DFT results

We ran r2SCAN+rVV10 on As2 Fe1 Li1 Rb2 [Ibam] and found that its unit-cell volume (24 atoms) is 611.8 Å³. When Cu1 Pt1 Zr4 [I422] is calculated with r2SCAN, the unit-cell volume is 235.7 Å³ and the number of atoms in the cell is 12.